Computed values

formula, symmetry, system, method, remark, result
Sr(NH3)2Cl2, #12, -, r2SCAN+rVV10, -, mean Bader charge (Sr) 1.64 e; mean Bader charge (N) -1.22 e; mean Bader charge (H) 0.41 e; mean Bader charge (Cl) -0.81 e
Ba2TiCuN, #123, -, PBEsol, -, lowest optical phonon at the zone centre (negative if imaginary) -183.0 cm⁻¹
Au3NbSe3Te, #160, -, r2SCAN, -, lowest optical phonon at the zone centre (negative if imaginary) 29.19 cm⁻¹; mean electronic relative permittivity 8.276; long-wavelength refractive index (mean over directions) 2.877
Ba3Sr4O7, Immm, "Cl on O's site, site 4j at 0.5 0 0.36", HSE06, -, transition level above valence band (+1/0) 3.86 eV; transition level below conduction band (+1/0) 0.00 eV
SrCaPtAu, Amm2, -, r2SCAN, -, mean Bader charge (Sr) 1.36 e; mean Bader charge (Ca) 1.40 e; mean Bader charge (Pt) -1.53 e; mean Bader charge (Au) -1.23 e
YbCo6Ge6, P6/mmm, -, r2SCAN, -, field gradient Vzz (Co) -4.50 ×10²¹ V/m²; field gradient's asymmetry (Co) 0.65; quadrupole coupling size (Co) 45.7 MHz; highest NQR line (Co) 9.36 MHz
ZrVCl6, #163, -, r2SCAN+U+rVV10 shifted to the HSE06 gap, -, refractive index at long wavelengths 1.95; electronic permittivity 3.82; refractive index at 589 nm 2.05; birefringence at long wavelengths 0.081; birefringence at 589 nm 0.136; onset of direct absorption at 1 per μm 2.78 eV
melt-quenched amorphous ZnO-Al2O3-In2O3-ZrO2 (molar ratio 42.7:16.7:16.7:24), -, -, r2SCAN+rVV10, a learned potential made the glass, density 5.27 g/cm³